DFT results

Q: What does HSE06, as a correction to r2SCAN+rVV10 give for the (110) surface of chalcopyrite AgGaS2 (I-42d)?
A: The surface ionisation energy by HSE06 is 6.51 eV and the surface electron affinity by HSE06 at the most stable face is 4.15 eV.